Calculated properties

TmBi (Fm-3m, no. 225) was studied in r2SCAN, where its Drude plasma frequency equals 2.2 eV, its rms Fermi velocity equals 0.71 ×10⁶ m/s, its ω_log equals 11 meV, its α²F(ω)/ω-weighted RMS phonon energy equals 13 meV, its product λ⟨ω²⟩ of electron-phonon coupling strength and mean-square phonon energy equals 17 meV² and its energy below which phonons contribute 50% of the EPC constant λ equals 14 meV.
Nb2RuCo (P4/mmm) was studied in PET-OMat-S (machine-learned potential), where its lowest q = 0 optical phonon frequency ν_opt (minus sign if imaginary) equals 100.5 cm-1.
Ni5O6 (C2/m) was studied in r2SCAN+U, where its calculated density equals 6.12 g/cc and its decomposition energy (negative if stable) equals 55 meV atom⁻¹.
C10H6Se2 (P-1, no. 2) was studied in HSE06+D3, where its calculated minimum vertical band gap equals 3.205 eV and its hole effective mass (harmonic mean over directions) equals 2.447 m_0.